Simulation summary

| compound | space group | theory | result |
|---|---|---|---|
| CuSi₂P₃ | Cc | r²SCAN | unit cell volume (Z = 4) 427.9 Å³; volume per atom 17.83 Å³ |
| Zr3GeO8 | Pmmm | PBE | unit cell volume 148.3 Å³; number of formula units Z 1 |